{"formula": "Rb2BeTiO4", "sg": "C2221", "xc": "r2SCAN meta-GGA", "calculated density [g/cm³]": 3.97, "ΔE vs. competing phases [meV/atom]": 40, "cohesive energy (E_coh) [eV/atom]": 5.34}